formula & space group & theory & result \\
\hline
LaB2C2 & I4/mcm & GGA-PBE & unit-cell volume (Z = 4) 232.6 Å³; volume per atom 11.63 Å³ \\
NaCaNi4In4 & P-1 & r2SCAN+rVV10 & volume of the unit cell (10 atoms) 195.8 Å³; volume per atom 19.58 Å³ \\
B3AlSb4 & Pm & GGA-PBEsol & unit cell volume 163.2 Å³; number of atoms in the cell 8 \\
Li2CdMg & F-43m & PET-OMAD-S (machine-learned potential) & unit cell volume 298.6 Å³; number of formula units Z 4 \\
AgAl3Te5 & P2_1 & r²SCAN & volume of the conventional unit cell (Z = 2) 569.2 Å³ \\
DyCr4Zn3O12 & Im-3 & PBE+U & volume of the unit cell (Z = 2) 409.6 Å³ \\
Ca6BiPbN2 & Fm-3m & r2SCAN+SOC & unit-cell volume (Z = 4) 934.3 Å³ \\
GaIn3N3As & P3m1 & GGA-PBEsol & volume of the unit cell (Z = 1) 135.1 Å³ \\